{"compound": "Ag1 Pd3 Y4", "space_group": "Pmm2, orthorhombic", "method": "r2SCAN", "R(450 nm) [%]": 44, "R(550 nm) [%]": 53, "R(633 nm) [%]": 54, "R(650 nm) [%]": 54}
{"compound": "Ga2 O9 Y4", "space_group": "P2₁/c, monoclinic", "system": "substitutional chromium on the gallium site, site 4e at 0.45 0.17 0.12", "method": "r²SCAN with HSE06 band edges", "zero-phonon line for hole capture in charge state 0 [eV]": 3.50, "dFC (hole capture, initial charge state 0) [eV]": 1.40, "mean phonon energy of the q → q + 1 hole-capture transition with q = 0 [meV]": 70, "lower bound on the Huang–Rhys factor S for hole capture in charge state 0": 20.0, "classical barrier for nonradiative hole capture in charge state 0 [eV]": 0.79, "free-to-bound emission peak (radiative hole capture, initial q = 0) [eV]": 2.10}
{"compound": "MoMn4Ir", "space_group": "F-43m", "method": "r2SCAN", "CIE L*": 83, "a* value": 0.00, "colour coordinate b*": 2, "CIE 1976 a,b chroma": 2}
{"compound": "In1 O2 Rb1", "space_group": "R3̄m, rhombohedral", "system": "-1.5% uniaxial strain along [0001]", "method": "r2SCAN", "unit-cell edge length a [Å]": 3.363, "unit cell dimension c [Å]": 18.93, "mass density [g/cm³]": 6.242, "average nearest-neighbor distance ⟨dNN⟩ [Å]": 2.382, "d_min(Rb–first shell) [Å]": 2.820, "longest center-to-vertex distance in the Rb coordination polyhedron [Å]": 2.820}
{"compound": "Ir1 K1 S2", "space_group": "R3̄m, rhombohedral", "system": "(112̄0) facet, 7.4 Å film", "method": "HSE06", "theoretical band-gap energy [eV]": 1.38}
{"compound": "In contact to AlGaSb₂(001)", "method": "r2SCAN", "interface energy per unit area [J/m2]": 0.28}
{"compound": "Cr4 Ga3 N3 V2", "space_group": "Cmcm, orthorhombic", "method": "PBEsol+DMFT at 600 K", "DMFT magnetic-ion character of the band-edge states (lesser of the two edge values, 0 if there is no gap or a broad band defines it) [%]": 0.00}
{"compound": "Mn1 Ru3", "space_group": "Pmmn, orthorhombic", "method": "r2SCAN", "net spin moment [μB per atom]": 0.00}